r²SCAN with spin–orbit coupling run on Ag₂SnF₆ (P4₂/mnm), holes in the valence band (remark: The undoped crystal's own electrons and holes change the coefficient by 10 μV/K or more up to 10¹⁸ per cm³ at 900 K, and the second set's often at heavier doping and lower temperature too. Those values hang on the gap, and on giving electrons and holes the same relaxation time. r2SCAN usually makes a gap too narrow. HSE06 gives these bands a gap of 3.17 eV; The holes are so heavy that they may hop rather than move in bands, which the calculation assumes) finished: largest ratio of power factor to scattering time at 300 K = 14 ×10¹⁰ W/(m K² s), largest ratio of power factor to scattering time at 600 K = 14 ×10¹⁰ W/(m K² s), largest ratio of power factor to scattering time at 900 K = 12 ×10¹⁰ W/(m K² s)